Calculated properties

At the r2SCAN with spin–orbit coupling level, tetragonal Co2Ir2TaZn2Zr [P-4m2] shows a Co orbital moment for magnetization along the a axis of 0.046 μ_B.